DFT results

Q: What does PBEsol give for monoclinic Ti-Ta-Al compound TiTaAl6 in C2/m, #12?
A: The conventional cell volume is 249.3 Å³, the number of formula units Z is 2 and the volume per atom is 15.58 Å³.

Q: What does r²SCAN give for Ba3ZnIn in Pmc21?
A: The unit-cell volume (10 atoms) is 427.3 Å³.

Task: estimate the r²SCANh result for monoclinic Ba2V4Te3O18 in C2/c, #15.
Answer: volume of the unit cell (108 atoms) 1646 Å³

Q: What does MEAM (force field) give for fcc Ir in Fm-3m?
A: The cell volume V is 56.62 Å³ and the number of atoms in the cell is 4.